DFT results

Formula; Symmetry; Functional; Remark; Enthalpy of mixing ΔH_mix from the Imm2 end members HfTi₂Fe₃Rh₃Ga₃ and HfTi₂Fe₃Ir₃Ga₃ [meV per atom]
monoclinic Ga₃Rh₂IrFe₃Ti₂Hf; Cm, no. 8; LDA; doubtful: it includes the strain energy of another functional's geometry; -1.193